Simulation summary

With DD-RSH-CAM, we obtain for an In dopant on a W site in 2H-WS2 (P6_3/mmc) (remark: further charges may be stable) a zero phonon line (electron capture at charge 0) of 1.14 eV, a relaxation energy (electron capture at charge 0) of 0.06 eV, an emission peak if radiative (electron capture at charge 0) of 1.08 eV and an emission width at 300 K (electron capture at charge 0) of 0.13 eV.
Calculations on an O vacancy in gurimite (Ba3V2O8) (Wyckoff 6c, x = 0, y = 0, z = 0.33) with r2SCAN with HSE06 band edges (remark: further charges may be stable) yield a zero phonon line (hole capture at charge +1) of 3.31 eV and a relaxation energy (hole capture at charge +1) of 2.56 eV.
Calculations on a Se antisite on the Cd site in ordered Cd0.5Zn0.5Se (P-4m2) with r2SCAN+rVV10 with HSE06 band edges (remark: further charges may be stable) yield a zero phonon line (electron capture at charge +1) of 1.38 eV, a relaxation energy (electron capture at charge +1) of 0.55 eV, a mean phonon energy (electron capture at charge +1) of 18 meV, a classical barrier to nonradiative capture (electron capture at charge +1) of 0.31 eV, an emission peak if radiative (electron capture at charge +1) of 0.83 eV and an emission width at 300 K (electron capture at charge +1) of 0.40 eV.
With r2SCAN with HSE06 band edges, we obtain for a N self-interstitial in gamma-Si3N4 (Fd-3m) (remark: further charges may be stable) a zero phonon line (hole capture at charge -1) of 2.61 eV, a relaxation energy (hole capture at charge -1) of 0.83 eV, a mean phonon energy (hole capture at charge -1) of 113 meV, a lower bound on the Huang Rhys factor (hole capture at charge -1) of 7.3, a classical barrier to nonradiative capture (hole capture at charge -1) of 0.97 eV and an emission peak if radiative (hole capture at charge -1) of 1.79 eV.
With r2SCAN with HSE06 band edges, we obtain for a Te vacancy in Ag2Al2TeS3 (C2) a zero phonon line (hole capture at charge -1) of 1.93 eV, a relaxation energy (hole capture at charge -1) of 0.39 eV, a mean phonon energy (hole capture at charge -1) of 27 meV, a classical barrier to nonradiative capture (hole capture at charge -1) of 1.55 eV, an emission peak if radiative (hole capture at charge -1) of 1.54 eV and an emission width at 300 K (hole capture at charge -1) of 0.35 eV.
With r2SCAN+rVV10 with HSE06 band edges, we obtain for an O dopant on a Bi site in Ba2ZnBi2 (Ibam) a zero phonon line (hole capture at charge 0) of 0.37 eV and a classical barrier to nonradiative capture (hole capture at charge 0) of 0.00 eV.
Calculations on a S vacancy in Cu2Al2SeS3 (C2) (Wyckoff 4c, x = 0.25, y = 0.27, z = 0.74) with r2SCAN with HSE06 band edges (remark: further charges may be stable) yield a zero phonon line (hole capture at charge -1) of 2.08 eV, a relaxation energy (hole capture at charge -1) of 0.28 eV, a mean phonon energy (hole capture at charge -1) of 29 meV, a lower bound on the Huang Rhys factor (hole capture at charge -1) of 9.7, a classical barrier to nonradiative capture (hole capture at charge -1) of 2.89 eV and an emission peak if radiative (hole capture at charge -1) of 1.80 eV.
Calculations on a W dopant on a Ta site in orthorhombic SrBi2Ta2O9 (Cmc2_1) with HSE06 (remark: further charges may be stable) yield a zero phonon line (hole capture at charge 0) of 3.11 eV, a relaxation energy (hole capture at charge 0) of 0.87 eV, a mean phonon energy (hole capture at charge 0) of 91 meV, a lower bound on the Huang Rhys factor (hole capture at charge 0) of 9.5 and an emission peak if radiative (hole capture at charge 0) of 2.24 eV.
With r2SCAN with HSE06 band edges, we obtain for a Mg self-interstitial in MgS (R3m) (remark: further charges may be stable) a zero phonon line (hole capture at charge +1) of 3.68 eV, a mean phonon energy (hole capture at charge +1) of 33 meV and an emission peak if radiative (hole capture at charge +1) of 2.68 eV.
With r2SCAN+rVV10 with HSE06 band edges, we obtain for Bi on Al's site in Al2BiSb (I-42d) (remark: further charges may be stable) a zero phonon line (electron capture at charge +1) of 0.75 eV, a relaxation energy (electron capture at charge +1) of 0.09 eV, an emission peak if radiative (electron capture at charge +1) of 0.67 eV and an emission width at 300 K (electron capture at charge +1) of 0.16 eV.
Calculations on a Ba vacancy in BaHfSi3O9 (P-6c2) with r2SCAN with HSE06 band edges (remark: further charges may be stable) yield a zero phonon line (electron capture at charge -1) of 4.67 eV, a relaxation energy (electron capture at charge -1) of 1.62 eV, a mean phonon energy (electron capture at charge -1) of 72 meV, a lower bound on the Huang Rhys factor (electron capture at charge -1) of 22.5, a classical barrier to nonradiative capture (electron capture at charge -1) of 1.45 eV and an emission peak if radiative (electron capture at charge -1) of 3.06 eV.
With r2SCAN with HSE06 band edges, we obtain for a Zr self-interstitial in ZrSiO4 (I4_1/amd) a zero phonon line (hole capture at charge +2) of 3.67 eV, a relaxation energy (hole capture at charge +2) of 0.78 eV, a mean phonon energy (hole capture at charge +2) of 72 meV, a lower bound on the Huang Rhys factor (hole capture at charge +2) of 10.7, a classical barrier to nonradiative capture (hole capture at charge +2) of 2.70 eV and an emission peak if radiative (hole capture at charge +2) of 2.90 eV.
Calculations on a Be vacancy in chalcopyrite BeSnAs2 (I-42d) with r2SCAN with HSE06 band edges yield a zero phonon line (electron capture at charge -1) of 0.76 eV, a relaxation energy (electron capture at charge -1) of 0.18 eV, a mean phonon energy (electron capture at charge -1) of 33 meV, a lower bound on the Huang Rhys factor (electron capture at charge -1) of 5.3, a classical barrier to nonradiative capture (electron capture at charge -1) of 0.49 eV and an emission peak if radiative (electron capture at charge -1) of 0.58 eV.
With r2SCAN with HSE06 band edges, we obtain for an O vacancy in Ruddlesden–Popper Ba3Sn2O7 (Wyck. 2b, frac. coords. 0 0 0.5) (remark: further charges may be stable) a zero phonon line (hole capture at charge +1) of 2.60 eV, a mean phonon energy (hole capture at charge +1) of 50 meV and an emission peak if radiative (hole capture at charge +1) of 1.74 eV.
With r2SCAN with HSE06 band edges, we obtain for O vacancy in Zn2MoO4(TeO3) (P21) (site 2a at 0.25 0.99 0.05) a zero phonon line (hole capture at charge 0) of 2.60 eV, a relaxation energy (hole capture at charge 0) of 1.33 eV, a mean phonon energy (hole capture at charge 0) of 37 meV, a classical barrier to nonradiative capture (hole capture at charge 0) of 0.30 eV, an emission peak if radiative (hole capture at charge 0) of 1.27 eV and an emission width at 300 K (hole capture at charge 0) of 0.67 eV.
Calculations on a N dopant on an O site in La2MgPtO6 (P2_1/c) (4e (0.26, 0.71, 0.04)) with r2SCAN with HSE06 band edges yield a zero phonon line (electron capture at charge 0) of 2.15 eV, a relaxation energy (electron capture at charge 0) of 0.77 eV, a mean phonon energy (electron capture at charge 0) of 54 meV and an emission peak if radiative (electron capture at charge 0) of 1.38 eV.